When ZrHfPt in P4/nmm (on the lattice of ZrTiPt) is calculated with r²SCAN (remark: doubtful), the average DOS within approximately ±0.2 eV of the Fermi level is 0.466 states/eV per atom. When triclinic C26H22Cl2IrN6 in P-1 is calculated with r²SCAN+rVV10, the n(H 1s) per atom summed over filled states is 0.7, the barycentre of the filled part of the H 1s band referenced to the valence band edge E_v is -6.66 eV, the n(Cl 3p) per atom summed over filled states is 5.5 and the barycentre of the filled part of the Cl 3p band referenced to the valence band edge E_v is -2.84 eV. We ran r²SCAN+rVV10 on C12H16Cl2N2O in P-1 and found that its splitting of the top two valence bands is 0.00 eV. We ran r²SCAN+rVV10 on an orthorhombic PtSi(101)/body-centered cubic K(110) stack, fit 2 and found that its W_sep is 1.35 J m-2, its shortest film–substrate distance is 3.06 Å and its work function difference (PtSi minus K) is 2.62 eV. We ran HSE on U2AsN2 in P-3m1 and found that its volume is 17 A^3/atom. When orthorhombic BrN3Pb in Pnma is calculated with r²SCAN, the EFG tensor eigenvalue V_zz for Pb is 7.27 ×10²¹ V/m², the (V_xx − V_yy)/V_zz at the Pb site is 0.70, the EFG tensor eigenvalue V_zz for Br is -10.3 ×10²¹ V/m², the (V_xx − V_yy)/V_zz at the Br site is 0.08, the Br quadrupolar coupling magnitude is 76.5 MHz and the highest Br NQR frequency is 38.3 MHz. When tetragonal CrCu2Pd in P4/mmm is calculated with r²SCAN, the magnetic moment is 1.1 μ_B/atom. When tetragonal Ag3AlIn4Sr2 in P-4m2 is calculated with r²SCAN, the bulk resistivity times mean free path along the axis where the product is largest is 24.1 ×10⁻¹⁶ Ω m². We ran r²SCAN+U on orthorhombic AcMoO3 in Imma and found that its magnetic moment is 0.0 μ_B/atom. When monoclinic FeMn2 in C2/c is calculated with r²SCAN (remark: metallic, and in good metals electrons carry most of the heat), the ratio of bulk modulus to shear modulus is 1.32, the speed of longitudinal sound waves is 4.95 km/s, the shear-wave speed c_s is 3.04 km/s, the Debye velocity is 3.36 km/s, the Debye temperature θ_D is 426 K and the lower limit of lattice thermal conductivity is 1.1 W/m-K. We ran r²SCAN+rVV10 on the (11-22) surface of Cs3K in P63/mmc (remark: perhaps lowered by a distortion) and found that its surface energy is 0.1 J m-2. When rhombohedral Al4MgO8V in R3m is calculated with HSE, the calculated E_gap is 2.2 eV.